Computed values

formula & space group & functional & remark & formation energy [eV per atom] \\
\hline
Mg$_{16}$InSn$_{15}$O$_{48}$ (magnesium indium tin oxide) & R3, rhombohedral & r2SCANh & - & -2.27 \\
NaBiTi$_{2}$O$_{6}$ (sodium bismuth titanium oxide) & R3, rhombohedral & r2SCAN & doubtful: two programs disagree under PBEsol & -2.64 \\
Cd4TeSe3 & P-43m & r2SCAN+rVV10 & - & -0.66 \\
Ni-Zn compound Ni$_{7}$Zn$_{3}$ & C2/m, monoclinic & r2SCAN & - & -0.13 \\
MgAl2Se4 & I-42m & r2SCAN & - & -1.15 \\
Pd$_{7}$Te$_{3}$ (palladium telluride) & C2/m, monoclinic & r2SCAN & - & -0.21 \\
Ca-Ni-Cd-Ga compound Ca$_{2}$NiCd$_{3}$Ga$_{4}$ & P$\bar{4}$m2, tetragonal & r2SCAN & - & -0.25 \\
γ-Hf(H$_{2}$PO$_{4}$)(PO$_{4}$)·2H$_{2}$O & - & r2SCAN+rVV10 & - & -2.03 \\
Ga-Al compound Ga$_{7}$Al & Fm$\bar{3}$m, cubic & r2SCAN & - & 0.14 \\
AuAlSe$_{2}$ (gold aluminum selenide) & R$\bar{3}$m, rhombohedral & RPA@r2SCAN & - & -0.67 \\
LiGaSe$_{2}$ (lithium gallium selenide) & P3m1, trigonal & r2SCAN & - & -0.94 \\
LaGe2 & R-3m & rev-vdW-DF2 & doubtful: it includes the strain energy of another functional's geometry & -0.60 \\
Rh-Ni compound Rh$_{4}$Ni$_{3}$ & Cm, monoclinic & PBEsol & - & 0.04 \\
Ta-Nb-Pt compound Ta$_{5}$Nb$_{6}$Pt & Immm, orthorhombic & r2SCAN & - & -0.14 \\
KInS$_{2}$ (potassium indium sulfide) & C2/c, monoclinic & HSEsol & - & -1.08 \\
La$_{2}$PtCuGe$_{2}$ (lanthanum platinum copper germanide) & P$\bar{6}$m2, hexagonal & r2SCAN & - & -0.96 \\
Sc-Zr-Bi compound Sc$_{3}$Zr$_{2}$Bi$_{3}$ & P6$_{3}$/mcm, hexagonal & r2SCAN+rVV10 & - & -0.65 \\
NaLaScSbO$_{6}$ & Pc, monoclinic & r2SCAN & - & -2.83 \\
Rb$_{3}$LaV$_{2}$O$_{8}$ (rubidium lanthanum vanadium oxide) & P2$_{1}$/m, monoclinic & r2SCAN & - & -2.80 \\
Sc$_{2}$Ge (scandium germanide) & Cmcm, orthorhombic & r2SCAN & - & -0.76 \\
Ca$_{3}$AgAu$_{2}$PSb$_{2}$ & Amm2, orthorhombic & BEEF-vdW & - & -0.70 \\
C$_{18}$H$_{17}$BrO$_{4}$ & P$\bar{1}$, triclinic & r2SCAN+rVV10 & - & -0.17 \\
TaTiGe$_{2}$ (tantalum titanium germanide) & P2/m, monoclinic & r2SCAN & - & -0.29 \\
Cs2Sc2PaSe6 & C2/m & r2SCAN+rVV10 & - & -1.82 \\